r2SCAN+rVV10 run on Bi₄GeTe₆S (space group P3̄m1, No. 164) (remark: without LO-TO splitting) finished: highest zone-center phonon frequency = 214 cm⁻¹
r2SCAN+rVV10 and r2SCAN run on 3R-tungsten disulfide (space group R3m, No. 160) (remark: signs depend on the cell's orientation) finished: piezoelectric stress coefficient (e15) = 0.02 C/m², piezoelectric stress coefficient (e22) = -0.35 C/m², piezoelectric stress coefficient (e31) = 0.00 C/m², piezoelectric stress coefficient (e33) = 0.08 C/m²
DFT (r2SCAN) run on LaIr₂P (space group P6₂22, No. 180) finished: volume = 18.8 Å³ per atom
DFT (PBEsol) run on MgYCu₄ (space group F4̄3m, No. 216) finished: resistivity at 300 K = 13.7 μΩ cm
r2SCAN+rVV10 with HSE06 band edges run on K₂PtS₂(013)/Ca₂PI(0001) junction finished: valence offset (film less substrate) = 0.77 eV, conduction offset (film less substrate) = 0.85 eV
hybrid DFT (HSE06) run on K₃PO₄·7H₂O (space group P2₁, No. 4) finished: calculated band gap = 6.30 eV
HSE06+SOC run on CaMg2SbAs (space group P3m1) finished: undoped Seebeck coefficient (900 K) = -237 μV/K
DFT (r2SCAN) run on O_i at the Ge/Si₀.₂₅Ge₀.₇₅(001) heterointerface, 2D concentration of 0.79×10¹⁴ atoms per cm² (remark: the alloy is an ordered stand-in) finished: segregation energy (from the interior of Si0.25Ge0.75) = 0.03 eV, segregation energy (from the interior of Ge) = -1.87 eV, shift of the band offsets (Ge less Si0.25Ge0.75) = -0.01 eV
HSE06+SOC run on AgAlTeSe (space group Cc, No. 9), hole transport finished: highest power factor over relaxation time (with a coefficient of at least 100 microvolt per K, 300 K) = 6.9 ×10¹⁰ W/(m K² s)
DFT (r2SCAN) run on TiSnSe₂ (space group R3̄m, No. 166) finished: colour CIELAB (L*) = 77, colour CIELAB (a*) = -4, colour CIELAB (b*) = 14, colour CIELAB (C*) = 14
DFT (r2SCAN) run on Na2NpHfN4 (space group P2/m) finished: volume = 13.6 Å³ per atom
DFT (r2SCAN) run on Cs₂LiCuF₆ (space group P3̄m1, No. 164) finished: quadrupole coupling size (Li) = 0.092 MHz, highest NQR line (Li) = 0.046 MHz, field gradient Vzz (Cu) = 0.193 ×10²¹ V/m², field gradient's asymmetry (Cu) = 0.00, quadrupole coupling size (Cu) = 1.03 MHz, highest NQR line (Cu) = 0.513 MHz
DFT (r2SCAN) run on SrLaZn₄ (space group Imm2, No. 44) finished: nearest neighbours (Zn–Zn) = 2.66 Å, nearest neighbours (La–Zn) = 3.14 Å, nearest neighbours (Sr–Zn) = 3.21 Å
DFT (r2SCAN) run on Li2PaWO6 (space group P-1) finished: calculated band gap = 0.00 eV
r2SCAN+U run on gillespite-type CaCrSi₄O₁₀ (remark: the magnetic order is undecided) finished: net magnetic moment = 0.00 μB per atom
hybrid DFT (HSE06) run on Mg5ZnO6 (space group C2/m), Cl on O's site, site 8j at 0.25 0.17 0.25 finished: transition level above valence band (+1/0) = 5.46 eV, transition level below conduction band (+1/0) = 0.04 eV
DFT (r2SCAN) run on Ni₈GeSi₂ (space group Immm, No. 71) finished: states at the Fermi level = 0.42 per eV per atom
r2SCAN+U run on KMo3O6(PO4)2 (space group P21/m) finished: elastic constant (C11) = 39.9 GPa, elastic constant (C12) = 11.2 GPa, elastic constant (C13) = 30.9 GPa, elastic constant (C22) = 203 GPa, elastic constant (C23) = 21.2 GPa, elastic constant (C33) = 144 GPa
r2SCAN+rVV10 with HSE06 band edges run on HgCd₃Te₄ (space group P4̄3m, No. 215), Li at the Hg position finished: transition level above valence band (0/-1) = 0.04 eV, transition level below conduction band (0/-1) = 1.08 eV
DFT (r2SCAN) run on ScPdSi (space group Pnma) finished: states at the Fermi level = 0.49 per eV per atom
DFT (r2SCAN) run on Ba2SrTaO6 (space group C2/m) finished: states at the Fermi level = 0.64 per eV per atom
DFT (r2SCAN) run on LaY2Au3 (space group P4/mmm) finished: reflectance (450 nm) = 37 %, reflectance (550 nm) = 56 %, reflectance (633 nm) = 53 %, reflectance (650 nm) = 55 %
r2SCAN+rVV10 run on RaPrCuS₃ (space group Pnma, No. 62) finished: volume = 26.3 Å³ per atom
r2SCAN+rVV10 with HSE06 band edges run on monolayer PtTeSe stacked on monolayer MoₓW₁₋ₓS₂ (x = 0.5) finished: electron barrier from the lower sheet into the upper = -0.494 eV